Ba2SrTaO6 in #12 | r2SCAN | O-projected spin moment magnitude from a calculation with spin-orbit coupling: 0.16 μ_B | net spin magnetic moment including spin–orbit interaction: 1.00 μB per formula unit
NaTlMoCl6 in #163 | r2SCAN+U+rVV10 | Mo-projected spin moment magnitude from a calculation with spin-orbit coupling: 1.45 μ_B
CsLiPu2Se4 in #63 | r2SCAN+rVV10 | Pu-projected spin moment magnitude from a calculation with spin-orbit coupling: 4.65 μ_B
PdPt2Cu in #123 | r2SCAN | Pd-projected spin moment magnitude from a calculation with spin-orbit coupling: 0.00 μ_B | net spin magnetic moment including spin–orbit interaction: 0.00 μB per formula unit
Pb2MnO2Cl2 in #12 | r2SCAN+U+rVV10 | Mn-projected spin moment magnitude from a calculation with spin-orbit coupling: 4.04 μ_B
LiAg2PuO4 in #10 | r2SCAN+U | Pu-projected spin moment magnitude from a calculation with spin-orbit coupling: 2.53 μ_B
NaMn2Te4 in #166 | r2SCAN+rVV10 | Mn-projected spin moment magnitude from a calculation with spin-orbit coupling: 3.96 μ_B | net spin magnetic moment including spin–orbit interaction: 7.16 μB per formula unit
Rb5YbO4 in #59 | r2SCAN | Yb-projected spin moment magnitude from a calculation with spin-orbit coupling: 0.86 μ_B
TlPbNpCl6 in #163 | r2SCAN+rVV10 | Np-projected spin moment magnitude from a calculation with spin-orbit coupling: 3.56 μ_B | net spin magnetic moment including spin–orbit interaction: 3.88 μB per formula unit
Fr2RaZn3F12 in #166 | r2SCAN | Zn-projected spin moment magnitude from a calculation with spin-orbit coupling: 0.21 μ_B | net spin magnetic moment including spin–orbit interaction: 1.97 μB per formula unit
Ba2NpCl8 in #12 | r2SCAN+rVV10 | Np-projected spin moment magnitude from a calculation with spin-orbit coupling: 2.76 μ_B | net spin magnetic moment including spin–orbit interaction: 2.88 μB per formula unit
GdRu4Sn6 in #121 | r2SCAN | Gd-projected spin moment magnitude from a calculation with spin-orbit coupling: 7.08 μ_B